First-principles data

gudmundite (FeSbS) was studied in GGA-PBEsol, where its unit cell volume equals 191.8 Å³, its number of formula units Z equals 4 and its volume per atom equals 15.99 Å³.
Ta2CrCu in Fm-3m was studied in GGA-PBEsol, where its conventional cell volume equals 233.1 Å³ and its number of atoms in the cell equals 16.
ScPO₄ (scandium orthophosphate) in I-4 was studied in GGA-PBEsol, where its cell volume (Z = 2) equals 259.7 Å³.
Mo1 Sn2 Te6 in C2/m was studied in rev-vdW-DF2, where its cell volume equals 531.3 Å³, its number of formula units Z equals 2 and its volume per atom equals 29.52 Å³.
Cd3 Se1 Te2 in Imm2 was studied in Stillinger-Weber (force field), where its volume of the conventional unit cell (12 atoms) equals 381.1 Å³.
Within r2SCAN+U, F4 Li1 Mo1 in Pbcn is found to have a cell volume (Z = 4) of 284.4 Å³.
Within r2SCAN+rVV10, Ge1 N2 S1 Si1 in R-3m is found to have a volume of the unit cell (hexagonal axes, Z = 6) of 381.6 Å³.
Br1 Cl3 Cu4 in P-43m was studied in GGA-PBE, where its unit cell volume equals 166.6 Å³, its number of formula units Z equals 1 and its volume per atom equals 20.82 Å³.